{"formula": "C17H13FO4S", "sg": "P-1", "xc": "r2SCAN+rVV10", "calculated direct band gap [eV]": 2.29}
{"formula": "CsAgCu2Se2", "sg": "C2/m", "xc": "HSE", "calculated direct band gap [eV]": 2.68, "calculated SOC-corrected band gap [eV]": 2.56}
{"formula": "LiBiMnBr6", "sg": "P-31c", "xc": "HSE", "calculated direct band gap [eV]": 4.21, "calculated SOC-corrected band gap [eV]": 3.13}
{"formula": "C7H12N4O5", "sg": "P21", "xc": "HSE", "calculated direct band gap [eV]": 5.35, "calculated SOC-corrected band gap [eV]": 5.32}
{"formula": "C13H10ClNO3S", "sg": "P-1", "xc": "r2SCAN+rVV10", "calculated direct band gap [eV]": 3.82}
{"formula": "V2Br3Cl", "sg": "C2/m", "xc": "r2SCAN+U+rVV10", "calculated direct band gap [eV]": 3.08}
{"formula": "K3Pb2NpS6", "sg": "C2/m", "xc": "HSE", "calculated direct band gap [eV]": 1.43}
{"formula": "LuAP (LuAlO3)", "xc": "GW (G0W0@r2SCAN)", "calculated direct band gap [eV]": 8.75, "quasiparticle residue at the top of the valence band": 0.80, "Z factor at the conduction band edge": 0.85, "calculated SOC-corrected band gap [eV]": 8.70, "calculated direct gap E_g,dir with spin-orbit coupling included [eV]": 8.70}
{"formula": "Cu3GaO6", "sg": "C2/m", "xc": "r²SCAN", "calculated direct band gap [eV]": 0.28}
{"formula": "Mn2WSe4", "sg": "P1", "xc": "HSE", "calculated direct band gap [eV]": 0.12}
{"formula": "KPuTiO6", "sg": "P-31c", "xc": "HSE", "calculated direct band gap [eV]": 3.13}
{"formula": "rhombohedral Sb2Te3", "case": "cell and ions relaxed in r2SCAN+rVV10", "xc": "G0W0@r2SCAN", "calculated direct band gap [eV]": 0.45}